Computed values

When MnAg7AuCu2 [Cm] is calculated with MACE-MPA-0 (machine-learned potential), the unit cell volume is 368.6 Å³ and the number of formula units Z is 2.
We ran DFT-r2SCAN on HfGe<sub>2</sub> [No. 12] and found that its unit cell volume (Z = 4) is 222.5 Å³.
When Bi<sub>4</sub>Te<sub>3</sub>SeS<sub>2</sub> [No. 8] is calculated with r²SCAN+D3(BJ), the unit cell volume is 618.7 Å³ and the number of formula units Z is 2.
When SnInSeCl [No. 31] is calculated with rev-vdW-DF2, the unit cell volume is 224.1 Å³, the number of atoms in the cell is 8 and the volume per atom is 28.01 Å³.
We ran DFT (LDA) on Ti<sub>3</sub>SiS<sub>8</sub> [No. 166] and found that its unit cell volume (hexagonal axes) is 640.9 Å³ and its number of formula units Z is 3.
When PdSc<sub>3</sub> [No. 71] is calculated with DFT-r2SCAN, the unit cell volume (8 atoms) is 168.8 Å³ and the volume per atom is 21.10 Å³.
We ran DFT-r2SCAN on CoFe<sub>6</sub> [No. 166] and found that its unit cell volume (hexagonal axes) is 242.8 Å³ and its number of atoms in the cell is 21.
When Cs4Ge3I10 [I4/mmm] is calculated with r²SCAN+rVV10, the unit cell volume is 1456 Å³, the number of formula units Z is 2 and the volume per atom is 42.82 Å³.
We ran DFT-PBEsol on InSc<sub>3</sub>N<sub>4</sub> [No. 139] and found that its unit cell volume (16 atoms) is 183.9 Å³.
We ran r²SCAN+SOC on Li<sub>2</sub>ThSr<sub>2</sub>S<sub>5</sub> [No. 12] and found that its unit cell volume (Z = 2) is 465.9 Å³ and its volume per atom is 23.30 Å³.
When hexagonal LaCl<sub>3</sub> is calculated with DFT-PBEsol, the unit cell volume (Z = 2) is 206.0 Å³ and the volume per atom is 25.75 Å³.
When Mg<sub>9</sub>Sc<sub>2</sub>Y [No. 166] is calculated with DFT-r2SCAN, the unit cell volume (hexagonal axes) is 867.2 Å³ and the number of formula units Z is 3.